First-principles data

| Formula | Space group | Functional | Result |
|---|---|---|---|
| Rb2NbCl4Br2 | I4/mmm, no. 139 | vdW-DF-cx | cell volume V 504.7 Å³; number of atoms in the cell 18 |
| ZnAlPS | R3m, no. 160 | BLYP | cell volume (hexagonal axes, 12 atoms) 261.5 Å³; volume per atom 21.79 Å³ |
| lanthanum mononitride | P6_3/mmc, no. 194 | r2SCAN meta-GGA | conventional cell volume (4 atoms) 86.07 Å³; volume per atom 21.52 Å³ |
| SrCaHfGeO6 | F-43m | DFT (PBE) | cell volume (Z = 4) 500.8 Å³ |
| CaYCu4 | F-43m, no. 216 | MS-PBEl | cell volume V (24 atoms) 410.2 Å³ |
| DyWN2 | P6_3/mmc, no. 194 | r2SCAN meta-GGA | volume of the unit cell (Z = 2) 92.56 Å³; volume per atom 11.57 Å³ |
| BaIn | Cmcm | r2SCAN meta-GGA | unit-cell volume 583.8 Å³; number of atoms in the cell 16 |
| NiGeS3 | C2/m, no. 12 | r2SCAN+rVV10 | unit cell volume (Z = 4) 404.0 Å³; volume per atom 20.20 Å³ |
| CrB-type strontium monosilicide | Cmcm, no. 63 | HISS | unit cell volume 219.4 Å³; number of formula units Z 4 |
| Pt4Cu5Al | P4/m | r2SCAN meta-GGA | unit cell volume (Z = 1) 132.3 Å³ |
| H8Si9C4O15F6 | P1 | r2SCAN meta-GGA | unit cell volume (42 atoms) 554.0 Å³; volume per atom 13.19 Å³ |
| Ag3VS3Se | R3m, no. 160 | DFT-LDA | unit-cell volume (hexagonal axes, Z = 3) 586.7 Å³ |
| TaW3Pt2 | Cmmm, no. 65 | HSE06 hybrid DFT | unit-cell volume 189.0 Å³; number of formula units Z 2 |
| LaTh3Al8 | P6/mmm, no. 191 | r2SCAN meta-GGA | unit cell volume 286.8 Å³; number of atoms in the cell 12 |
| TaGe | Cmmm | DFT (PBEsol) | volume of the conventional unit cell (8 atoms) 141.7 Å³; volume per atom 17.71 Å³ |
| AlScO3 | Pm-3m, no. 221 | r2SCAN+rVV10 | cell volume V 46.78 Å³; number of atoms in the cell 5; volume per atom 9.356 Å³ |
| Bi6SeO12 | R-3, no. 148 | r2SCAN meta-GGA | conventional cell volume (hexagonal axes) 862.4 Å³; number of atoms in the cell 57; volume per atom 15.13 Å³ |
| B2 TiPt | Pm-3m, no. 221 | DFT-LDA | cell volume (2 atoms) 30.19 Å³; volume per atom 15.09 Å³ |
| Ti3SBr4Cl3 | P3 | r2SCAN+U+rVV10 | unit cell volume (Z = 1) 276.0 Å³; volume per atom 25.09 Å³ |
| Tm3Ni6Ga2 | Im-3m, no. 229 | r2SCAN meta-GGA | volume of the unit cell (44 atoms) 669.2 Å³ |
| ordered Mg0.5Zn0.5O | Pmmn, no. 59 | r2SCAN meta-GGA | unit cell volume (8 atoms) 76.08 Å³ |
| RbYCdN2 | P-4m2, no. 115 | DFT (PBEsol) | cell volume (5 atoms) 114.3 Å³ |
| CsNa2P | Fm-3m, no. 225 | PBEsol+D3 | volume of the unit cell (16 atoms) 420.3 Å³ |
| LaCu2BiO2Se2 | P4mm, no. 99 | HSE06 hybrid DFT | cell volume V (Z = 1) 142.2 Å³ |